DFT results

1:2 ordered perovskite barium calcium niobate, (0001) surface, half a plane of Ca termination above Ba, from the bulk band edges | HSE06 | surface ionisation energy 3.8 eV
alpha-tungsten hexachloride | revPBE+D3 | formation energy -1.0 eV/atom; vs experiment: formation enthalpy = -603.2 kJ/mol
a-Co90Hf10 | r²SCAN (remark: a learned potential made the glass; some cells are partly ordered) | vibrational specific heat (harmonic, T = 500 K) 0.342 J/g·K | vibrational specific heat (harmonic, T = 600 K) 0.345 J/g·K
Ra3Ga3NbSi2O14 in P321, no. 150 | r²SCAN | formation energy -2.8 eV/atom
Sc2Ir5Sb in Pbam, no. 55 | r²SCAN | formation energy -0.7 eV/atom
MnPt2Zn8 in Immm, (010) surface, 10.5 Å film | PBEsol+DMFT (remark: not the ground state) | maximum long-time d-shell magnetic moment in the paramagnetic phase 3.448 Bohr magnetons | largest unscreened (instantaneous) d-shell local moment 3.574 Bohr magnetons
Sc4SiPSe2 in P2/m, no. 10 | r²SCAN | Drude plasma energy ħΩ_p 3.72 eV | v_F,rms 6.41 ×10⁵ m/s | resistivity–mean free path product (ρλ) 23.0 ×10⁻¹⁶ Ω m² | minimum plasma frequency 3.43 eV | max. plasma freq. 3.87 eV | ρλ product along the best axis 21.4 ×10⁻¹⁶ Ω m²
Nb2PtAu in Cmmm, no. 65 | PBEsol+DMFT | maximum long-time d-shell magnetic moment in the paramagnetic phase 0.115 Bohr magnetons | largest unscreened (instantaneous) d-shell local moment 1.740 Bohr magnetons | quasiparticle mass enhancement factor m*/m_b 1.102
Cs2RuCl2F4 in Fmmm | r²SCAN | θ_CW -6.7 K
Mg14FeVO16 in Pmmm | r2SCAN+U | NN Mg–O separation 2.05 Å | NN Fe–O separation 2.08 Å | NN V–O separation 2.12 Å
MgZnO2 in R3m, +2% biaxial strain in the (0001) plane | PBEsol | lowest optical phonon frequency at Γ (imaginary shown as negative) 121.1 cm⁻¹ | lattice thermal conductivity (κ_xx + κ_yy + κ_zz)/3 at 300 K 37.27 W/m-K | basal-plane (⊥ c) lattice thermal conductivity at T = 300 K 43.07 W/m-K | c-axis phonon thermal conductivity κ_ph at T = 300 K 25.69 W/m-K | κ_l,avg (300 K, no isotope scattering) 40.09 W/m-K
Sr2MgAu in Amm2, no. 38 | r²SCAN | average Bader charge of Sr 1.22 e | average Bader charge of Mg -0.07 e | average Bader charge of Au -2.38 e
Bi2Cu2InO4Te2 in I4/mmm, no. 139 | r2SCAN+rVV10 | optical reflectivity R at 450 nm 31 % | optical reflectivity R at 550 nm 25 % | optical reflectivity R at 633 nm 22 % | optical reflectivity R at 650 nm 22 %
Fm-3m CeO2(111) on P63/mmc WSe2(0001) | r2SCAN+rVV10 with HSE06 band edges | hole barrier from CeO2 into WSe2 -2.09 eV | electron barrier from WSe2 into CeO2 -0.0306 eV
SrY2IrO6 in P21/c, no. 14 | r²SCAN | elastic shear modulus 52.0 GPa | Young modulus 137 GPa | transverse contraction ratio 0.31 | ρ 6.69 g/cm³ | incompressibility K 113 GPa | elastic anisotropy index Aᵁ 0.58
CsPbCO3F in P-6m2, no. 187, +1% biaxial strain in the (0001) plane | HSE06+BSE | E_b^exc of the direct-exciton ground state 0.674 eV | 589 nm refractive index with excitonic contributions included 2.002
Mn2CuGa4 in I4/mmm, no. 139 | r²SCAN | resistivity × MFP, worst axis 13.9 ×10⁻¹⁶ Ω m² | current spin polarization 35 %
Rb2AgAsS4 in P-1, electrons | HSE06 + SOC | peak relaxation-time-normalized power factor at 300 K 4.1 ×10¹⁰ W/(m K² s) | peak relaxation-time-normalized power factor at 600 K 12 ×10¹⁰ W/(m K² s) | peak relaxation-time-normalized power factor at 900 K 21 ×10¹⁰ W/(m K² s)
LiCaP in P4/nmm, no. 129 | PBEsol | second-order elastic constant C33 70.02 GPa | second-order elastic constant C44 45.33 GPa | Poisson's ratio (Voigt–Reuss–Hill average) 0.195 | longitudinal wave velocity of the polycrystalline aggregate 6.798 km s⁻¹ | polycrystalline transverse sound velocity 4.182 km s⁻¹ | Debye temperature from elastic constants 517.2 K
Pd2Si(10-10)/SrCN2(01-12) interface | r2SCAN+rVV10 (remark: this method failed a lab check: work of separation) | ideal work of separation (W_sep) 0.76 J/m2
paramelaconite (Cu4O3), (112) surface, half a plane of Cu2O2 termination above Cu2O | r²SCAN | bulk CBM minus lowest unoccupied surface-state energy 0.29 eV | mean in-plane tensile surface stress 0.7 N/m
ordered MgSe0.5S0.5 in I-42d, no. 122 | r²SCAN (remark: without LO-TO splitting) | highest-frequency Γ mode without LO–TO splitting 335 cm⁻¹
Ra4ZrRu3O12 in R-3m, no. 166 | r2SCAN shifted to the HSE06 gap | n_⊥c (λ = 589 nm) 2.09 | n (E ∥ c, λ = 589 nm) 2.68
MoP2 in Cmc21, -1% uniaxial strain along [100] | PET-OMat-S (machine-learned potential) | cell volume per atom 15 Å^3/atom
EuMg2Sb2 in P-3m1, no. 164, on the r2SCAN+rVV10 structure | PBE0 | calculated E_g 1.6 eV
alpha-europium(II) metaborate | r²SCAN | average on-site harmonic force constant for europium 108 N/m | average on-site harmonic force constant for boron 640 N/m | average on-site harmonic force constant for oxygen 388 N/m
KBa4O5 in Immm, no. 71 | r2SCAN+rVV10 | width of the transparency window above the lowest plasmon 2.63 eV | spectral width of the hyperbolic region 1.34 eV | chroma C* 30 | CIE 1976 lightness (L*) 38 | redness (a*) 29 | b* color value (+ yellow, − blue) 9
ZrNb3FeN5 in Imm2 | TM | density of states N(E) averaged over approximately E_F ± 0.2 eV 0.359 states/eV per atom | spin polarisation in the vicinity of the Fermi level -16.45 % | largest local spin magnetic moment μ_spin 2.642 Bohr magnetons
Ti5Bi2As2 in Cmce | r²SCAN | cell volume per atom 19 Å^3/atom
KBiHf2O6 in P4mm, no. 99 | HSE06 | formation energy -2.7 eV/atom
Ca4HoO(BO3)3 in Cm, no. 8 | r²SCAN | static relative permittivity 10
MgGeP2(110)/AgAlS2(110) interface | r2SCAN+rVV10 | ideal work of adhesion 1.60 J/m2 | min. cross-interface atomic distance 2.31 Å | dipole at the interface -0.28 eV